[HSE06 + SOC] Ca3Al3NbSi2O14 (P321), electrons: Seebeck coefficient at 900 K (doping 1e+18 per cm³) = -796 μV/K, Seebeck coefficient at 900 K (doping 1e+19 per cm³) = -598 μV/K, Seebeck coefficient at 900 K (doping 1e+20 per cm³) = -399 μV/K, Seebeck coefficient at 900 K (doping 1e+21 per cm³) = -198 μV/K
[r2SCAN + SOC] beta-GaO(OH), negative charge carriers (e⁻): Seebeck coefficient at 900 K (doping 1e+18 per cm³) = -488 μV/K, Seebeck coefficient at 900 K (doping 1e+19 per cm³) = -293 μV/K, Seebeck coefficient at 900 K (doping 1e+20 per cm³) = -121 μV/K